First-principles data

Compound & Space group & Case & Method & Remark & Result \\
\hline
YFe2Ga & Pmma & - & PBEsol+DMFT at 600 K with a fixed double counting, paramagnetic & - & calculated paramagnetic-phase band gap from dynamical mean-field theory 0.0 eV; maximum instantaneous local moment along a single axis (DMFT) 2.27 μB; local magnetic moment at long times in dynamical mean-field theory 1.65 μB \\
monazite-type BiAsO4 & - & tin-for-bismuth substitution, in the growth limit that most favours this defect & r2SCAN with HSE06 band edges & - & defect formation energy at the valence band maximum (q = 0) 2.02 eV; defect formation energy at the valence band maximum (q = -1) 4.36 eV \\
glassy Ge34As28Te38 (at.%) & - & - & r2SCAN+rVV10 & a learned potential made the glass & isochoric specific heat capacity from harmonic phonons at 100 K 0.193 J/(g K); isochoric specific heat capacity from harmonic phonons at 150 K 0.226 J/(g K); isochoric specific heat capacity from harmonic phonons at 200 K 0.241 J/(g K); isochoric specific heat capacity from harmonic phonons at 250 K 0.249 J/(g K); isochoric specific heat capacity from harmonic phonons at 300 K 0.254 J/(g K); isochoric specific heat capacity from harmonic phonons at 400 K 0.259 J/(g K) \\
MoYSr2O6 & #14 & - & r2SCAN+U & - & Curie temperature 14 K; magnetic transition temperature (MFA) 21 K; Weiss constant θ 21 K; energy width of the spin-wave spectrum 29 meV; spin-wave stiffness coefficient 36 meV Å²; exchange stiffness 0.10 pJ/m \\